[r2SCAN+rVV10] triclinic C4H14CaN2O7 in P-1, #2: elastic tensor component C11 = 37.7 GPa, elastic tensor component C12 = 9.4 GPa, elastic tensor component C13 = 11.6 GPa, elastic tensor component C22 = 30.0 GPa, elastic tensor component C23 = 17.3 GPa, elastic tensor component C33 = 30.2 GPa
[DFT (r2SCAN)] orthorhombic NiRh4Ga3 in Pmmm, #47: elastic tensor component C11 = 314 GPa, elastic tensor component C12 = 170 GPa, elastic tensor component C13 = 167 GPa, elastic tensor component C22 = 357 GPa, elastic tensor component C23 = 130 GPa, elastic tensor component C33 = 341 GPa
[DFT (r2SCAN)] monoclinic Cu2ZnSiTe3S in Cm, #8: elastic tensor component C11 = 104 GPa, elastic tensor component C12 = 28.5 GPa, elastic tensor component C13 = 50.5 GPa, elastic tensor component C22 = 112 GPa, elastic tensor component C23 = 49.7 GPa, elastic tensor component C33 = 87.2 GPa
[DFT (r2SCAN)] tetragonal PtTiO4 in I4_1md, #109: elastic tensor component C11 = 473 GPa, elastic tensor component C12 = 35.5 GPa, elastic tensor component C13 = 198 GPa, elastic tensor component C33 = 437 GPa, elastic tensor component C44 = 105 GPa, elastic tensor component C66 = 23.8 GPa
[DFT (r2SCAN)] orthorhombic Rh3CuAl4 in Pmmm, #47: elastic tensor component C11 = 308 GPa, elastic tensor component C12 = 143 GPa, elastic tensor component C13 = 143 GPa, elastic tensor component C22 = 336 GPa, elastic tensor component C23 = 93.0 GPa, elastic tensor component C33 = 325 GPa
[DFT (r2SCAN)] Mg2AlSi in P21/m: elastic tensor component C46 = -7.6 GPa
[r2SCAN+rVV10] trigonal NiGa2Se4 in P-3m1, #164: elastic tensor component C11 = 110 GPa, elastic tensor component C12 = 32.4 GPa, elastic tensor component C13 = 13.6 GPa, elastic tensor component C33 = 51.7 GPa, elastic tensor component C44 = 12.4 GPa, elastic tensor component C14 = 0.4 GPa
[DFT (r2SCAN)] monoclinic Y3AuGa3 in C2/m, #12: elastic tensor component C11 = 153 GPa, elastic tensor component C12 = 51.9 GPa, elastic tensor component C13 = 44.3 GPa, elastic tensor component C22 = 148 GPa, elastic tensor component C23 = 54.9 GPa, elastic tensor component C33 = 137 GPa
[DFT (r2SCAN)] monoclinic PdAu2Zn6 in C2/m, #12: elastic tensor component C44 = 71.9 GPa, elastic tensor component C55 = 39.9 GPa, elastic tensor component C66 = 67.5 GPa, elastic tensor component C15 = 3.2 GPa, elastic tensor component C25 = 4.6 GPa, elastic tensor component C35 = -0.7 GPa
[DFT (r2SCAN)] orthorhombic Sc2FeGe2 in Pbam, #55: elastic tensor component C11 = 150 GPa, elastic tensor component C12 = 52.6 GPa, elastic tensor component C13 = 71.5 GPa, elastic tensor component C22 = 175 GPa, elastic tensor component C23 = 75.8 GPa, elastic tensor component C33 = 184 GPa
[DFT (r2SCAN)] monoclinic CaZr(AsO4)2 in C2/m, #12: elastic tensor component C46 = 9.7 GPa
[DFT (r2SCAN)] (H3O)LiSO4 in Pna21: elastic tensor component C11 = 60.5 GPa, elastic tensor component C12 = 35.6 GPa, elastic tensor component C13 = 19.4 GPa, elastic tensor component C22 = 62.0 GPa, elastic tensor component C23 = 25.2 GPa, elastic tensor component C33 = 43.8 GPa
[DFT (r2SCAN)] BaAl(PO4)2 in P-3m1: elastic tensor component C11 = 208 GPa, elastic tensor component C12 = 89.9 GPa, elastic tensor component C13 = 42.2 GPa, elastic tensor component C33 = 85.4 GPa, elastic tensor component C44 = 35.8 GPa, elastic tensor component C14 = 3.5 GPa
[DFT (r2SCAN)] monoclinic ordered CaAuIn0.5Ga1.5 in Cm, #8: elastic tensor component C46 = 0.1 GPa
[DFT (r2SCAN)] monoclinic NaYMgWO6 in P2_1, #4: elastic tensor component C46 = -0.1 GPa
[DFT (r2SCAN)] Fe3Co in Imma: elastic tensor component C11 = 283 GPa, elastic tensor component C12 = 155 GPa, elastic tensor component C13 = 145 GPa, elastic tensor component C22 = 336 GPa, elastic tensor component C23 = 90.3 GPa, elastic tensor component C33 = 355 GPa